DFT results

Hg$_3$PbS$_4$ (space group No. 215)
functional: HSE06
remark: doubtful: the cell and its end members may not have kept one structure
mixing energy relative to HgS and PbS in the F-43m structure: 23.33 meV atom⁻¹